Computed values

SrGe4O9 [P321] by r2SCAN shifted to the HSE06 gap → ordinary index n_o at 589 nm (E ⊥ c) 1.77, refractive index for 589 nm light polarised parallel to the c-axis 1.78
Sn2CdO2Br2 [C2/m], 2D sheet, 1 layer by rVV10 → cleavage energy 0.36 J/m²
ordered K2.5Li0.5Bi [P6_3/mmc] by HSE06 → theoretical band gap 0.53 eV
Pd2Fe3 [P4/mmm] by r2SCAN → formation energy per atom -0.09 eV atom⁻¹